* C12H9InO6 (Pmc21): r2SCAN+rVV10 E_exf (unrelaxed layer) 36.1 meV Å⁻², basal spacing of the crystal 6.90 Å, nearest atom-pair distance across the interlayer gap 1.70 Å
* triclinic Au2PtF8 (P-1): r2SCAN+rVV10 E_exf (unrelaxed layer) 39.5 meV Å⁻², basal spacing of the crystal 3.69 Å, nearest atom-pair distance across the interlayer gap 2.52 Å